DFT results

Task: estimate the r2SCAN result for rhombohedral O6 Pb2 Ti1 Zr1 (R3).
Answer: m_n* parallel to the (001) plane 4.7 m₀ and electron mass parallel to the c-axis 3.2 m₀

Task: estimate the r²SCAN+rVV10 result for monoclinic Ba1 Mn1 Se4 Si1 (P21/m).
Answer: m_e* at 7° from [101] 0.69 m₀, electron effective mass along b 0.86 m₀ and m_e* at 12° from [10−1] 3.1 m₀

Q: What does r2SCAN give for rhombohedral C2 Ca1 O6 Rb2 (R-3m)?
A: The m_n* parallel to the (001) plane is 0.72 m₀ and the electron mass parallel to the c-axis is 1.5 m₀.

Q: What does r2SCAN give for trigonal O6 Rh1 Te1 Y1 (P-31c)?
A: The m_n* parallel to the (001) plane is 3.9 m₀ and the electron mass parallel to the c-axis is 9.8 m₀.

Q: What does r²SCAN+rVV10 give for trigonal At3 Fr2 K1 (P-3m1)?
A: The m_n* parallel to the (001) plane is 0.28 m₀ and the electron mass parallel to the c-axis is 0.27 m₀.

Task: estimate the r²SCAN+U result for monoclinic Fe1 Li1 O8 S2 (P21).
Answer: effective electron mass in the a direction 21 m₀

Task: estimate the r²SCAN+rVV10 result for hexagonal Mo1 Se2 Te2 W1 (P-6m2).
Answer: m_n* parallel to the (001) plane 0.47 m₀

Q: What does r²SCAN+rVV10 give for monoclinic C20H14F2 (P21/c)?
A: The electron effective mass along b is 2.5 m₀, the electron effective mass in a direction tilted 5 degrees from the c axis is 3.8 m₀ and the effective mass of conduction electrons along a direction inclined 5° to the reciprocal lattice vector a* is 8.8 m₀.

Task: estimate the r²SCAN+rVV10 result for K2OsBr6 (C2/m).
Answer: effective mass of conduction electrons along a direction inclined 2° to the reciprocal lattice vector a* 3.7 m₀, electron effective mass in a direction tilted 2 degrees from the c axis 7.0 m₀ and electron effective mass along b 9.1 m₀

Q: What does r²SCAN+U+rVV10 give for tetragonal Cl5 In3 Mn1 (I4/mcm)?
A: The m_n* parallel to the (001) plane is 0.52 m₀ and the electron mass parallel to the c-axis is 4.8 m₀.

Q: What does r²SCAN+U give for trigonal Cl6 Fr2 U1 (P-3m1)?
A: The m_n* parallel to the (001) plane is 11 m₀.

Q: What does r²SCAN+rVV10 give for rhombohedral Br8 In3 Na1 Tl4 (R-3m)?
A: The m_n* parallel to the (001) plane is 0.30 m₀ and the electron mass parallel to the c-axis is 0.29 m₀.

Task: estimate the r²SCAN+rVV10 result for monoclinic LiBC2O4F2·2H2O (P21/c).
Answer: electron effective mass along b 3.0 m₀ and electron mass parallel to the c-axis 7.8 m₀

Q: What does r²SCAN+rVV10 give for trigonal In1 Sn1 Te3 (P-31m)?
A: The m_n* parallel to the (001) plane is 0.24 m₀ and the electron mass parallel to the c-axis is 0.30 m₀.

Q: What does r²SCAN+rVV10 give for triclinic C2H4N6O4 (P-1)?
A: The electron effective mass at 4° from the b axis is 3.8 m₀ and the conduction-band effective mass at 10° from the normal to the (001) plane is 36 m₀.

Q: What does r²SCAN+U give for triclinic Ac4 Li1 O12 Ti3 (P-1)?
A: The m_e* at 2° from [1−10] is 2.2 m₀, the m_e* at 3° from [110] is 2.4 m₀ and the conduction-band effective mass at 3° from the normal to the (001) plane is 3.4 m₀.

Task: estimate the r2SCAN result for Cu4SiP8 (I41/a).
Answer: m_n* parallel to the (001) plane 0.46 m₀ and electron mass parallel to the c-axis 0.40 m₀

Q: What does r2SCAN give for trigonal B1 O5 P1 Pb1 (P3121)?
A: The m_n* parallel to the (001) plane is 0.92 m₀ and the electron mass parallel to the c-axis is 0.75 m₀.

Task: estimate the r2SCAN result for orthorhombic Cr1 O8 Sc2 Te1 (Cmmm).
Answer: effective electron mass in the a direction 1.5 m₀ and electron effective mass along b 6.7 m₀

Q: What does r²SCAN+rVV10 give for monoclinic Cl2 Ge1 I1 K1 (P21/m)?
A: The effective electron mass in the a direction is 0.12 m₀, the electron effective mass along b is 1.8 m₀ and the electron effective mass perpendicular to the ab plane is 22 m₀.

Q: What does r²SCAN+U+rVV10 give for monoclinic Cl5 K1 Mn1 Zn1 (C2/c)?
A: The conduction-band effective mass at 7° from the normal to the (001) plane is 0.50 m₀, the electron effective mass along b is 0.51 m₀ and the effective mass m_n* for electrons 7° away from the a axis is 0.67 m₀.

Q: What does r²SCAN+U give for monoclinic Ca4 Fe1 O5 (C2/m)?
A: The m_e* at 6° from [10−1] is 0.74 m₀, the m_e* at 20° from [101] is 1.0 m₀ and the electron effective mass along b is 1.7 m₀.

Task: estimate the r²SCAN+rVV10 result for monoclinic Bi1 Na2 Np1 Se4 (P2/m).
Answer: electron effective mass along b 0.19 m₀, effective mass m_n* for electrons 4° away from the a axis 0.50 m₀ and conduction-band effective mass at 4° from the normal to the (001) plane 0.90 m₀

Q: What does r²SCAN+rVV10 give for triclinic Cl8 Hg1 Re1 Tl2 (P-1)?
A: The m_e* at 19° from [01−1] is 9.1 m₀ and the m_e* at 26° from [10−1] is 16 m₀.